Computed values

Formula; Space group; Case; Theory; Remark; Result
RbBa2TaO5; Immm; -; r2SCAN; -; ΔH_f -2.95 eV/atom
palladium mercury hydride (Pd₃HgH); Pm-3m; -; r2SCAN; -; "ratio of absorption cross-section to particle volume for a small sphere suspended in water at wavelengths of 400 to 700 nm 19 μm²/μm³; ratio of absorption cross-section to particle volume for a small sphere suspended in water at wavelengths of 700 to 1350 nm 6.1 μm²/μm³"
PdSbTe4; P2/m; -; r2SCAN+rVV10; -; "G 16.9 GPa; Young's modulus (Y) 45.6 GPa; Poisson's ratio ν 0.35; density ρ 7.37 g cm⁻³; bulk modulus 47.3 GPa; universal anisotropy index A^U 3.7"
alpha-quartz GeO2; P3121; Si on Ge's site next to a vacancy of Ge; PBE0; "the host may rearrange around Si_Ge–v_Ge(-2); Si_Ge–v_Ge can rearrange into a lower defect; v_Ge can rearrange into a lower defect"; E_b (Si_Ge (q = 0) + V_Ge (q = -2) → (Si_Ge–V_Ge) (q = -2), positive if bound) -0.16 eV
barium magnesium arsenide (BaMg₅As₄); P-3m1; -; r2SCAN; -; "C11 93.6 GPa; C12 44.4 GPa; C13 27.0 GPa; C33 99.9 GPa; C44 30.2 GPa; C14 -9.2 GPa"
Sr2HfTiO6; I4/m; +3% shear strain between [001] and [110]; r2SCAN; -; "energy relative to the unstrained structure 2.981 meV per atom; shear stress σ_s 2.796 GPa"
zirconium cobalt germanide (Zr₂Co₃Ge₂); R3m; -; r2SCAN; -; "average atomic basin volume of zirconium from Bader analysis 13.3 Å³; average atomic basin volume of cobalt from Bader analysis 13.7 Å³; average atomic basin volume of germanium from Bader analysis 18.3 Å³"
ordered W₀.₅Mo₀.₅Se₂; P-6m2; -; r2SCAN; signs depend on the cell's orientation; second-harmonic generation coefficient d22 -9.63 pm/V
GaSb/In0.375Ga0.625Sb on GaSb(001); -; -; HSE06 with spin–orbit coupling; -; "conduction band offset of In₀.₃₇₅Ga₀.₆₂₅Sb with respect to GaSb -0.131 eV; valence band offset of GaSb with respect to In₀.₃₇₅Ga₀.₆₂₅Sb -0.129 eV; calculated E_g(GaSb) 0.589 eV; calculated E_g(In₀.₃₇₅Ga₀.₆₂₅Sb) 0.329 eV"
(11-20) Ge₂Si₇C surface; R3m; 3.7 Å film; PBEsol; -; surface electron affinity χ 4.60 eV
Ta-Mn-Co compound TaMnCo₂; Fm-3m; -; r2SCAN; -; bulk modulus B_0 203 GPa
copper americium sulfide (Cu₃AmS₃); P-31m; -; r2SCAN; -; "closest Cu–S contact distance 2.32 angstrom; closest Am–S contact distance 2.81 angstrom"
CaRu4P3; P4/mmm; -; r2SCAN; metallic, and in good metals electrons carry most of the heat; "ratio of bulk to shear moduli (K/G) 1.54; longitudinal sound velocity 5.19 km s⁻¹; v_t 3.06 km s⁻¹; average sound velocity 3.39 km s⁻¹; Debye temperature θ_D 406 K; minimum lattice thermal conductivity 1.0 W m⁻¹ K⁻¹"
Rh-Ir compound Rh₅Ir; P4/mmm; -; r2SCAN; -; "plasma energy ħω_p 9.12 eV; √⟨v_F²⟩ 6.17 ×10⁵ m/s; bulk resistivity × electron mean free path 3.84 ×10⁻¹⁶ Ω m²; smallest intraband plasma frequency 8.65 eV; largest intraband plasma frequency 9.34 eV; product of bulk resistivity and mean free path (ρ_0λ) along the optimal axis 3.64 ×10⁻¹⁶ Ω m²"
Nb-Pt compound Nb₃Pt₂; P6₃/mmc; -; r2SCAN; -; "density of states N(E) averaged over approximately E_F ± 0.2 eV 0.847 states/eV per atom; arithmetic mean of the Voigt and Reuss shear moduli 28.38 GPa; E_Hill 80.98 GPa; C11 190.0 GPa; C12 178.0 GPa; C13 164.9 GPa"
strontium niobium fluoride (SrNbF₆); C2; -; HSE06; -; magnitude of the largest Nb magnetic moment within atomic spheres 0.49 Bohr magnetons